Computed values

- CrNi12Pt3 (P4/mmm): r²SCAN nearest-neighbour bond length d(Cr–Ni) 2.51 Å, Ni–Ni nearest-neighbor distance 2.51 Å, nearest-neighbour bond length d(Ni–Pt) 2.55 Å
- LiAuF4 (C2/c), lithium vacancy (V_Li): r²SCAN with HSE06 band edges (remark: further charges may be stable) ε(1-/0) − E_v 1.67 eV, E_c − ε(1-/0) 2.67 eV
- LaGaAl (P-6m2): r²SCAN number of electrons in occupied 5d states per La atom 2.0, mean energy of the filled lanthanum 5d states measured from the Fermi level -1.57 eV, number of electrons in occupied 4f states per La atom 0.1, mean energy of the filled lanthanum 4f states measured from the Fermi level -1.38 eV, number of electrons in occupied 4s states per Ga atom 1.0, mean energy of the filled gallium 4s states measured from the Fermi level -6.61 eV
- CsRb2HgF6 (P2_1/c): r²SCAN number of electrons in occupied 2p states per F atom 5.7, occupied F 2p band center relative to the valence band maximum -2.10 eV
- Li3CmAs2 (P-3m1): HSE06 computed E_g (one spin channel) 1.51 eV
- GdHBrF (R-3m): r²SCAN+rVV10 highest spin moment in any atom-centred sphere 6.85 μ_B
- ordered ReTe1.5Se0.5 (P-1): r²SCAN+rVV10 number of electrons in occupied 4p states per Se atom 4.2, occupied Se 4p band center relative to the valence band maximum -4.37 eV
- C9H6CrO3 (P2_1/m), chromium vacancy (V_Cr): r²SCAN+rVV10 with HSE06 band edges E_ZPL (electron capture, initial charge 0) 2.62 eV, Franck–Condon relaxation energy on electron trapping by the 0 charge state 1.51 eV, average vibrational quantum for electron capture by a centre of charge 0 86 meV, classical electron capture barrier for charge state 0 0.20 eV, vertical emission energy for radiative electron capture by the 0 state 1.11 eV, emission FWHM at 300 K for electron capture in charge state 0 0.88 eV
- La3YP4 (P2/c): r²SCAN+rVV10 electric field gradient (EFG) V_zz at yttrium nuclei -0.07 ×10²¹ V/m², η_Q(Y) 0.51
- PtCu6 (R-3m): r²SCAN density of states at the Fermi energy including spin-orbit interaction 0.31 per eV per atom, E_coh (SOC) 4.11 eV/atom
- HfMoP (P-62m), (11-20) surface plane, Mo-terminated, with 2 Hf beneath: r²SCAN work function Φ 4.1 eV
- LaAs2P3 (P2_1/m), phosphorus-site sulfur (S_P), Wyckoff site 2e at 0.28, 0.25, 0.93, growth conditions giving the lowest defect formation energy: r²SCAN with HSE06 band edges ΔH_f (E_F = E_VBM + E_g/2) 1.92 eV
- Rb2CoSe2 (Ibam): r²SCAN+rVV10 vibrational free energy at 50 K 19 meV atom⁻¹, vibrational free energy at 100 K 12 meV atom⁻¹, vibrational free energy at 200 K -17 meV atom⁻¹, vibrational free energy at 298 K -58 meV atom⁻¹, vibrational free energy at 600 K -227 meV atom⁻¹, vibrational free energy at 1000 K -512 meV atom⁻¹
- Na2YMoO4(PO4) (Ibca): r²SCAN mass density 3.47 g/cc
- Zr6RuIn2 (P-62m): r²SCAN elastic constant C11 159 GPa, elastic constant C12 82.4 GPa, elastic constant C13 74.1 GPa, elastic constant C33 159 GPa, elastic constant C44 51.7 GPa
- C18H16N2S3 (C2/c): r²SCAN+rVV10 electric field gradient (EFG) V_zz at nitrogen nuclei -7.79 ×10²¹ V/m², η_Q(N) 0.01, N quadrupolar coupling constant C_Q (absolute value) 3.85 MHz, max. NQR freq. (N) 2.90 MHz